DFT results

When CuMoNbTi (F4̄3m) (+1% biaxial strain in the (001) plane) is calculated with r2SCAN+SOC, the volume per atom is 15.6 Å³ per atom.
When O₁₅Ti₈ (C2/m) is calculated with r2SCAN meta-GGA, the density is 3.70 g/cm3, the E_hull (compound itself excluded from the hull) is 36 meV/atom and the cohesion energy is 6.74 eV per atom.
When Br₈Ga₂InRb (P3̄) is calculated with r2SCAN+rVV10, the unsigned quadrupole coupling constant (QCC) of In is 57.4 MHz, the max. NQR freq. (In) is 9.57 MHz, the Vzz at the Ga nucleus is -0.48 ×10²¹ V/m², the EFG asymmetry parameter η at the Ga site is 0.00, the unsigned quadrupole coupling constant (QCC) of Ga is 2.00 MHz and the max. NQR freq. (Ga) is 0.998 MHz.
When CdO₁₀P₂V₂ (Fdd2) is calculated with r2SCAN+U, the total magnetic moment per atom is 0.13 μ_B/atom.
We ran Boltzmann equation in the hybrid HSE06, with Sr's mass set to 40.1 on pseudowollastonite-type strontium metasilicate (temperature: 300, mass of: Sr, mass: 40.1) and found that its wave-like tunneling fraction of κL at 300 K from the HSE06 Boltzmann transport equation with one element's atomic mass altered is 16.32 %, its relative contribution of four-phonon processes to the scattering of heat-carrying modes at 300 K, from the HSE06 Boltzmann transport equation with the atomic mass of one element modified is 8.9 %, its phonon mean free path at 50% cumulative lattice thermal conductivity at 300 K (BTE, HSE06, one element's mass changed) is 24.1 nm, its κL along a at 300 K (HSE06 BTE, one element's mass changed) is 2.57 W/(m K), its lattice thermal conductivity along the b axis at 300 K from the Boltzmann transport equation in HSE06 with the atomic mass of one element changed is 2.49 W/(m K) and its lattice thermal conductivity along the c axis at 300 K (BTE, HSE06) with the atomic mass of one element altered is 3.14 W/(m K).
When K₂Li₂S₄U (C2/m) is calculated with r2SCAN meta-GGA, the size of the spin moment per uranium atom with spin-orbit interaction included is 1.77 Bohr magnetons and the net spin moment with SOC is 1.87 μB per formula unit.
We ran r2SCAN+rVV10 on C26H30Co2N16O6 (P-1) and found that its second-order elastic constant C45 is -1.2 GPa, its second-order elastic constant C46 is -0.9 GPa and its second-order elastic constant C56 is -2.0 GPa.
We ran r2SCAN+rVV10 on a-Si₃₇Al₁.₉O₂₉.₃N₃₁.₇ (remark: a learned potential made the glass) and found that its Cahill-Pohl minimum thermal conductivity at 300 K is 1.4 W/(m K), its high-temperature limit of the Cahill-Pohl minimum thermal conductivity is 1.9 W/(m K), its speed of sound (longitudinal) is 8.41 km s⁻¹ and its shear wave velocity is 4.93 km s⁻¹.